- marcasite-type RuP2 in Pnnm: revTPSS unit-cell volume (Z = 2) 85.98 Å³
- TaTiN<sub>2</sub> in P321: HSEsol+SOC conventional cell volume 127.1 Å³, number of atoms in the cell 12
- KNdCdTe<sub>3</sub> in Cmcm: HSE06+D3 cell volume V 789.1 Å³, number of formula units Z 4
- tin tungstate in P3<sub>1</sub>21: PBE cell volume (Z = 3) 411.3 Å³
- Mg<sub>4</sub>Zr<sub>4</sub>Pd<sub>3</sub>Pt<sub>5</sub> in Cm: BEEF-vdW volume of the unit cell 590.1 Å³, number of atoms in the cell 32
- CsPbBiF<sub>6</sub> in C2/m: r2SCAN cell volume V (Z = 4) 674.3 Å³
- ZrGe<sub>2</sub>N<sub>4</sub> in P4<sub>1</sub>22: r2SCAN conventional cell volume 313.6 Å³, number of formula units Z 4
- B2 NiMn: LDA unit cell volume (2 atoms) 22.77 Å³
- TiNbGe4 in F222: PBE conventional cell volume 391.6 Å³, number of atoms in the cell 24
- T2-MgAl2C2 in P-3m1: HSEsol cell volume 56.00 Å³, number of atoms in the cell 5
- Ba<sub>2</sub>AgAu<sub>4</sub>Si<sub>3</sub> in P-4m2: r2SCAN unit cell volume (10 atoms) 219.6 Å³
- SrCuSi in I4<sub>1</sub>md: HSE06 conventional cell volume (12 atoms) 270.0 Å³
- CuPt-ordered GaAlAs<sub>2</sub> in R3m: LDA volume of the conventional unit cell (hexagonal axes) 267.3 Å³, number of formula units Z 3, volume per atom 22.27 Å³
- W2Ru5Co in Amm2: PBEsol volume of the unit cell 215.6 Å³, number of atoms in the cell 16, volume per atom 13.47 Å³
- LiScSe<sub>2</sub> in P3m1: r2SCAN+rVV10 cell volume 88.68 Å³, number of atoms in the cell 4
- MgZn<sub>3</sub>O<sub>4</sub> in P-4m2: MACE-MPA-0+D3(BJ) (machine-learned potential) cell volume V 96.74 Å³, number of formula units Z 1, volume per atom 12.09 Å³